DFT results

| formula | symmetry | case | method | result |
|---|---|---|---|---|
| C2H6Se2 | Fdd2 | - | r2SCAN+rVV10 | electron effective mass m* 0.55 m₀ |
| d-type KCuF<sub>3</sub> | - | - | r2SCAN shifted to the HSE06 gap | long-wavelength refractive index 1.65; electronic part of the relative permittivity (ε<sub>el</sub>) 2.71; optical constant n at 589 nm 1.69; zero-frequency electronic birefringence Δn(0) 0.028; optical anisotropy Δn (589 nm) 0.045; V-number 17 |
| LiSrBi | P63/mmc | - | HSE06 | strong-absorption edge at α = 10 × 10⁴ cm⁻¹ 2.136 eV; reflectivity R(λ = 589 nm) 34.95 %; optical constant n at 589 nm 3.836; absorption index k at 589 nm 0.450; optical constant n at 193 nm 1.077; absorption index k at 193 nm 1.902 |
| Hf<sub>3</sub>MnIr<sub>2</sub> | Cmmm, #65 | - | r²SCAN | Im ε<sub>inter</sub> at ħω = 3 eV 18; Im ε<sub>inter</sub> at ħω = 5 eV 12 |
| HfPd<sub>7</sub>Ge<sub>2</sub> | I4/mmm, #139 | - | r²SCAN | Im ε<sub>inter</sub> at ħω = 0.5 eV 17; Im ε<sub>inter</sub> at ħω = 0.75 eV 22; Im ε<sub>inter</sub> at ħω = 1 eV 15; Im ε<sub>inter</sub> at ħω = 1.25 eV 18; Im ε<sub>inter</sub> at ħω = 1.5 eV 22; Im ε<sub>inter</sub> at ħω = 2 eV 32 |
| MoTe2 | C2/m | - | r2SCAN+rVV10 | density of states at the Fermi level with spin-orbit coupling 0.21 per eV per atom |
| Ce2Ir3PdSi4 | P-4m2 | at 5 GPa | HSE06 | theoretical band gap 0.00 eV |
| Ca<sub>3</sub>Co<sub>3</sub>N<sub>5</sub> | P-1, #2 | - | r²SCAN | compression modulus 116 GPa |
| NOCl | P21/c | - | r2SCAN+rVV10 | Bader partial charge averaged over N sites 0.74 e; Bader partial charge averaged over Cl sites -0.38 e; Bader partial charge averaged over O sites -0.37 e |
| Fe<sub>4</sub>O<sub>3</sub>F<sub>5</sub> | P-1, #2 | - | r2SCAN+U | volume 11.3 Å^3/atom |
| Cu<sub>3</sub>TaTe<sub>4</sub> | P-43m, #215 | W replacing Ta (W<sub>Ta</sub>) | DD-RSH-CAM | (0/1+) defect level above the top of the valence band 1.00 eV; (0/1+) defect level below the bottom of the conduction band 0.86 eV; (1-/0) defect level above the top of the valence band 1.49 eV; (1-/0) defect level below the bottom of the conduction band 0.36 eV |
| M'-type YTaO<sub>4</sub> | - | Cl replacing O (Cl<sub>O</sub>), Wyckoff position 4g (0.25, 0.08, 0.6), chemical potential limit giving the lowest defect formation energy | r2SCAN with HSE06 band edges | formation energy (E<sub>F</sub> = E<sub>g</sub>/2) 0.99 eV |